Calculated properties

Formula  Symmetry  Functional  Remark  Result
AlB4P4Sb  I-4  HLE17  -  directional harmonic mean hole mass ⟨1/mh*⟩⁻¹ 0.427 m0
CaGaAlSe4  Cmcm  DFT-LDA  -  directional harmonic mean hole mass ⟨1/mh*⟩⁻¹ 1.052 m0
YCs2BiSeS3  Pm  DFT (PBEsol)  -  directional harmonic mean hole mass ⟨1/mh*⟩⁻¹ 0.456 m0; shear modulus (VRH average) 23.64 GPa; polycrystalline Young's modulus (Hill) 59.59 GPa; Poisson's ratio νH in the Hill approximation 0.260; polycrystalline longitudinal sound velocity 3.756 km/s
Cd5SnS5Se  Cm  DFT (PBEsol)  doubtful  directional harmonic mean hole mass ⟨1/mh*⟩⁻¹ 1.482 m0
Cs2AgCoCl6  P-3m1  DFT (PBEsol)  -  directional harmonic mean hole mass ⟨1/mh*⟩⁻¹ 3.335 m0
Cu3VSe2Te2  I-4m2  DFT (PBEsol)  -  directional harmonic mean hole mass ⟨1/mh*⟩⁻¹ 0.448 m0; total energy with respect to the Cmm2-ordered phase 4.192 meV/atom
ScAgS2  P3m1  r2SCAN meta-GGA  -  directional harmonic mean hole mass ⟨1/mh*⟩⁻¹ 0.480 m0
NaIrS2  R3m  DFT (PBEsol)  -  directional harmonic mean hole mass ⟨1/mh*⟩⁻¹ 0.975 m0; shear modulus (VRH average) 28.33 GPa; polycrystalline Young's modulus (Hill) 75.74 GPa; second-order elastic constant C11 173.3 GPa; second-order elastic constant C12 61.50 GPa
SrInGaSnO6  R3  SOGGA  doubtful  directional harmonic mean hole mass ⟨1/mh*⟩⁻¹ 3.076 m0
KTlCu4Nb2S8  Pm  DFT (PBEsol)  doubtful  directional harmonic mean hole mass ⟨1/mh*⟩⁻¹ 1.103 m0
MgGeN2  Cm  DFT-LDA  doubtful  directional harmonic mean hole mass ⟨1/mh*⟩⁻¹ 1.368 m0
In2S2Se  Immm  mTASK  -  directional harmonic mean hole mass ⟨1/mh*⟩⁻¹ 0.427 m0
GaB3N4  P-43m  DFT-LDA  -  directional harmonic mean hole mass ⟨1/mh*⟩⁻¹ 0.682 m0; highest Gamma-point phonon wavenumber of the calculated cell 1036 cm^-1
TlInS2  R3m  r2SCAN meta-GGA  -  directional harmonic mean hole mass ⟨1/mh*⟩⁻¹ 0.346 m0; shear modulus (VRH average) 24.49 GPa; polycrystalline Young's modulus (Hill) 63.50 GPa; second-order elastic constant C11 89.31 GPa; second-order elastic constant C12 39.32 GPa
LaGaB2O6  R-3  MS2  doubtful  directional harmonic mean hole mass ⟨1/mh*⟩⁻¹ 3.317 m0
Ga5Al2Sb7  I-4m2  DFT (PBEsol)  -  directional harmonic mean hole mass ⟨1/mh*⟩⁻¹ 0.061 m0